Simulation summary

[PBEsol, on the structure from r²SCAN+rVV10, of the electrons alone, at long wavelengths] NaLaSnSe4 [Ama2]: refractive index in PBEsol = 2.810, birefringence in PBEsol = 0.061